First-principles data

delafossite LaCuO2 (R-3m) was studied in HSE06, where its calculated E<sub>gap</sub> equals 3.87 eV.
KMgBiF<sub>6</sub> (P312, #149) (at p = 3 GPa) was studied in SCAN0, where its calculated E<sub>gap</sub> equals 6.64 eV.
zincite (ZnO) ((11-20) in-plane biaxial strain of +1.6%) was studied in HSE06, where its calculated E<sub>gap</sub> equals 2.24 eV. In experiments on unstrained ZnO (P63mc), the band gap is 3.37 eV (300 K).
Within HSE06, K3PaGe2Se6 (C2/m) is found to have a calculated E<sub>gap</sub> of 2.12 eV.
Rb2H2Cl3F (Fmm2) was studied in HSE06, where its calculated E<sub>gap</sub> equals 6.16 eV.
Within HSE06, KY<sub>2</sub>AuO<sub>5</sub> (P4/mbm, #127) is found to have a calculated E<sub>gap</sub> of 3.06 eV.
Within HSE06, BaCo<sub>2</sub>F<sub>6</sub> (Fm-3m, #225) is found to have a calculated E<sub>gap</sub> of 5.01 eV.
Within r²SCAN, YNi<sub>6</sub>Si<sub>6</sub> (P-4b2, #117) is found to have a calculated E<sub>gap</sub> of 0.00 eV.
GaSc<sub>2</sub>Al<sub>2</sub>N<sub>5</sub> (C2, #5) was studied in HISS, where its calculated E<sub>gap</sub> equals 4.61 eV.
SrLa<sub>2</sub>Te<sub>2</sub>F<sub>4</sub> (I4/mmm, #139) was studied in HSE06, where its calculated E<sub>gap</sub> equals 1.25 eV.
CaPb2O2Br2 (C2/m) was studied in HSE06, where its calculated E<sub>gap</sub> equals 3.39 eV.
A thin (11-20)-oriented layer of IrCo<sub>2</sub>Ni (thickness of about 8 Å, with substitution of the outermost Co by Pt) was studied in HSE06, where its calculated E<sub>gap</sub> equals 0.00 eV.
CaCd2GeSi (I4mm) (on the lattice of CaAg2GeSi) was studied in HSE12+SOC, where its calculated E<sub>gap</sub> equals 0.00 eV.
Sr<sub>2</sub>Ca<sub>2</sub>As<sub>2</sub>O (I4/mmm, #139) was studied in HSE06, where its calculated E<sub>gap</sub> equals 1.75 eV.
Hf<sub>3</sub>C<sub>2</sub>Sb (P6<sub>3</sub>/mmc, #194) was studied in r²SCAN, where its calculated E<sub>gap</sub> equals 0.00 eV.
K<sub>3</sub>PdSc<sub>2</sub>O<sub>6</sub> (C2/m, #12) was studied in r²SCAN, where its calculated E<sub>gap</sub> equals 1.22 eV.
SrMgPtGe<sub>2</sub> (I-4m2, #119) (+2.25% equibiaxial strain in (001), other strain components zero) was studied in HSE12, where its calculated E<sub>gap</sub> equals 0.00 eV.
Within r²SCAN, Tl<sub>2</sub>MgSiS<sub>4</sub> (I-42m, #121) is found to have a calculated E<sub>gap</sub> of 1.19 eV.
TiVGe (I4/mmm, #139) was studied in HSEsol, where its calculated E<sub>gap</sub> equals 0.00 eV.
Within HSE06, CsK<sub>2</sub>In<sub>3</sub>F<sub>12</sub> (R-3m, #166) is found to have a calculated E<sub>gap</sub> of 6.68 eV.
Within HSE06, BaCu<sub>2</sub>Si (R-3m, #166) is found to have a calculated E<sub>gap</sub> of 0.00 eV.
Within HSE06, K<sub>3</sub>La<sub>2</sub>AcSe<sub>6</sub> (C2/m, #12) is found to have a calculated E<sub>gap</sub> of 3.09 eV.
Within r2SCAN+D4, a 2D slab of SbSeCl (R-3m, #166) (3-layer stack) is found to have a calculated E<sub>gap</sub> of 1.16 eV.
Cu2BeSiS4 (I-4) was studied in TASK, where its calculated E<sub>gap</sub> equals 2.58 eV.
BaAg<sub>2</sub>AlTe<sub>4</sub> (I-42m, #121) was studied in vdW-DF-cx, where its calculated E<sub>gap</sub> equals 0.00 eV.
Within HSE06, TlAg2RhF8 (P2/m) is found to have a calculated E<sub>gap</sub> of 1.69 eV.
Within r²SCAN, Zn2Al2O5 (P21) is found to have a calculated E<sub>gap</sub> of 1.62 eV.
TbDyAg<sub>2</sub>S<sub>4</sub> (Cmm2, #35) was studied in HSE06 (remark: 4f levels left out), where its calculated E<sub>gap</sub> equals 2.22 eV.
Mn<sub>2</sub>RhO<sub>6</sub> (P-31m, #162) was studied in HSE06, where its calculated E<sub>gap</sub> equals 1.31 eV.
Within HISS, V<sub>2</sub>Rh (C2/m, #12) is found to have a calculated E<sub>gap</sub> of 0.00 eV.
Within GLLB-SC, HgZn<sub>3</sub>S<sub>3</sub>Se (P3m1, #156) is found to have a calculated E<sub>gap</sub> of 1.81 eV.
Hg<sub>2</sub>SnGeAs<sub>4</sub> (I-4, #82) was studied in r2SCAN+rVV10, where its calculated E<sub>gap</sub> equals 0.00 eV.